- cubic GaAlCaSr (space group #216): OFR2 conventional cell volume 426.8 Å³, number of formula units Z 4